A random alloy of La1.25Gd0.75O3 in No. 164 was studied in r²SCAN, where its enthalpy of mixing equals 12.3 meV per atom, its regular solution parameter Ω equals 0.131 eV per shared site, its mass density equals 7.23 g cm⁻³ and its excess volume over the linear Vegard interpolation between end members equals 0.2 %.
Within r²SCAN, a random alloy of Fe0.75Rh0.25Ga3 in P42/mnm is found to have an enthalpy of mixing of -4.0 meV per atom, a regular solution parameter Ω of -0.084 eV per shared site, a spin magnetisation per atom of 0.06 Bohr magnetons per atom, a mass density of 7.14 g cm⁻³ and an excess volume over the linear Vegard interpolation between end members of 0.8 %.